Simulation summary

Q: What does r²SCAN give for Hf2NiGe (space group P21/m)?
A: The imaginary part of the interband dielectric function averaged over 800–2500 nm is 34.3, the ⟨σ_abs⟩/V over the 700–1350 nm band for a small sphere in H₂O is 6.9 μm² per μm³ and the ⟨σ_abs⟩/V over the 400–700 nm band for a small sphere in H₂O is 18.1 μm² per μm³.